{"formula": "VScCoS4", "sg": "P4_122", "xc": "r2SCAN+rVV10", "unit cell volume (Z = 4) [Å³]": 511.0, "volume per atom [Å³]": 18.25}
{"formula": "trigonal BaSi2", "sg": "P-3m1", "xc": "HSE06", "unit cell volume (Z = 1) [Å³]": 76.20, "volume per atom [Å³]": 25.40}